formula & space group & theory & remark & result \\
\hline
Ag$_4$Sr & I4/mmm, tetragonal & PBEsol & - & unit cell volume 214.3 Å³; number of atoms in the cell 10 \\
Cs4BiPO5 & Cm & MACE-MPA-0+D3(BJ) (machine-learned potential) & - & unit cell volume 573.3 Å³; number of formula units Z 2 \\
C40 TiSi2 & P6222 & HISS & - & unit cell volume (Z = 3) 123.1 Å³ \\
AlSb$_2$Te$_2$BrCl$_4$ & C2/c, monoclinic & r²SCAN+rVV10 & - & unit cell volume (80 atoms) 2312 Å³ \\
GaAl6P7 & R3m & GFN1-xTB (tight binding) & - & unit cell volume (hexagonal axes, 42 atoms) 906.6 Å³ \\
ZrSr$_6$O$_8$ & Fm$\bar{3}$m, cubic & r²SCAN & - & unit cell volume 1050 Å³; number of formula units Z 4; volume per atom 17.49 Å³ \\
Mn4PdZn & P4/mmm & r²SCAN & - & unit cell volume (Z = 1) 87.00 Å³ \\
NaCa2InS4 & Cmmm & HSEsol & - & unit cell volume 345.3 Å³; number of formula units Z 2 \\
PbCdSnSe3 & P3m1 & r²SCAN & - & unit cell volume 159.2 Å³; number of formula units Z 1 \\
Li$_3$O & Pm$\bar{3}$m, cubic & r²SCAN & - & unit cell volume (4 atoms) 55.36 Å³ \\
BiSnCs$_2$As & C2/m, monoclinic & r²SCAN & - & unit cell volume 906.4 Å³; number of formula units Z 4 \\
Sr$_4$CdO$_5$ & C2/m, monoclinic & r²SCAN & - & unit cell volume 327.4 Å³; number of atoms in the cell 20 \\
SnHfGe$_2$O$_8$ & Imm2, orthorhombic & HSE06 & - & unit cell volume 259.9 Å³; number of formula units Z 2; volume per atom 10.83 Å³ \\
CaSr$_3$O$_4$ & Pm$\bar{3}$m, cubic & r²SCAN & - & unit cell volume 131.3 Å³; number of formula units Z 1; volume per atom 16.41 Å³ \\
NdTe & Fm-3m & r²SCAN+rVV10 & - & unit cell volume 253.4 Å³; number of formula units Z 4 \\
AgFeBa$_2$ & R3m, rhombohedral & r²SCAN & - & unit cell volume (hexagonal axes, 12 atoms) 475.4 Å³; volume per atom 39.62 Å³ \\
GaMnSi & I4/mmm, tetragonal & PBEsol & - & unit cell volume (Z = 4) 157.9 Å³ \\
O3-lithium cobalt oxide & - & PET-MAD-S 1.6 (machine-learned potential) & - & unit cell volume (hexagonal axes) 95.93 Å³; number of formula units Z 3 \\
SnNi$_2$Zr$_2$ & P4/mbm, tetragonal & r²SCAN & - & unit cell volume (Z = 2) 170.8 Å³; volume per atom 17.08 Å³ \\
La3P2Te & Immm & PET-OMat-S (machine-learned potential) & - & unit cell volume 356.1 Å³; number of formula units Z 2 \\
VYS$_4$ & P$\bar{1}$, triclinic & rVV10 & - & unit cell volume 295.4 Å³; number of formula units Z 2; volume per atom 24.62 Å³ \\
AlGaP$_2$ & R3m, rhombohedral & GFN1-xTB (tight binding) & - & unit cell volume (hexagonal axes) 262.9 Å³; number of formula units Z 3 \\
ZnCu$_2$SiS$_2$Se$_2$ & Fmm2, orthorhombic & HSE06 & - & unit cell volume (Z = 4) 634.7 Å³ \\
Pt$_3$Ge$_5$ & Pnma, orthorhombic & r²SCAN & - & unit cell volume (Z = 4) 579.2 Å³ \\
CdFeCs$_2$Si$_6$N$_6$ & Fm$\bar{3}$m, cubic & MACE-MPA-0 (machine-learned potential) & - & unit cell volume 1885 Å³; number of formula units Z 4 \\
half-Heusler lithium zinc phosphide & - & HSE06 & - & unit cell volume (Z = 4) 188.2 Å³; volume per atom 15.68 Å³ \\
TiLaSbO$_6$ & P312, trigonal & HSE06 & - & unit cell volume (Z = 1) 121.9 Å³ \\
V$_3$WP$_4$ & P$\bar{3}$m1, trigonal & PET-MAD-S 1.6 (machine-learned potential) & - & unit cell volume (8 atoms) 108.4 Å³ \\
Al2Pt & I4/mcm & HISS & - & unit cell volume 191.8 Å³; number of formula units Z 4; volume per atom 15.98 Å³ \\
Zr$_3$Sb & Pm$\bar{3}$m, cubic & r²SCAN & - & unit cell volume 88.31 Å³; number of formula units Z 1 \\
GaAlP$_2$Te$_4$Se$_4$ & P1, triclinic & WC & doubtful: it relaxed to a cell whose proportions differ from the given one's by over 8% & unit cell volume 345.8 Å³; number of formula units Z 1 \\
Sn$_4$Cu$_3$Ag$_9$ & Pm, monoclinic & PBEsol & - & unit cell volume (16 atoms) 274.0 Å³ \\